Calculated properties

Calculations on Fm-3m Al(111) on R-3 Y6WO12(10-11) with r2SCAN+rVV10 with HSE06 band edges (remark: this method failed a lab check: a barrier's change between two metals on one substrate) yield a Φ_Bn of 0.272 eV and a Φ_Bp of 4.15 eV.
With r2SCAN, we obtain for La2ZnGe2 in C2/m a density of states at the Fermi level of 0.44 per eV per atom.
With BLYP, we obtain for Mg₂Ge₃ZnS₆ in P2/m, No. 10 (remark: doubtful: it includes the strain energy of another functional's geometry) a formation energy per atom of -0.61 eV per atom.
With r2SCAN, we obtain for CaCo₂PtSi₂ in Imma, No. 74 a partial DOS of Ca 3d states at E_F per eV and Ca atom of 0.11, a partial DOS of Co 3d states at E_F per eV and Co atom of 0.23, a partial DOS of Pt 5d states at E_F per eV and Pt atom of 0.079 and a partial DOS of Si 3p states at E_F per eV and Si atom of 0.064.